Simulation summary

Compound; Symmetry; System; Functional; Remark; Result
ZrNb3O6; R-3; -; r2SCAN; -; highest polar longitudinal frequency 775 cm-1
MgPb2SnSe4; C2/m; -; HSE06; -; calculated band gap 0.70 eV
Th7Ru3; No. 186; -; r2SCAN; -; "width of hyperbolic range 0.00 eV; mean interband ε2 from 800 to 2500 nm 77"
Rb2NaVCl6; No. 225; -; r²SCAN+U+rVV10; -; magnetisation 0.090 T
Mn2SnS4; No. 10; -; r2SCAN; -; site moments (Sn) -0.04 μB
Rb2CrF5; No. 62; calculated at 300 K; r²SCAN+U; -; "lattice thermal conductivity (a) 0.77 W/(m K); lattice thermal conductivity (b) 1.4 W/(m K); lattice thermal conductivity (c) 0.63 W/(m K)"
FeSn2Te2F2; No. 115; -; r2SCAN; -; net magnetic moment 0.00 μB per atom
Ba2BiSb3O8; No. 8; -; MS-PBEl; doubtful: it includes the strain energy of another functional's geometry; formation energy -1.76 eV per atom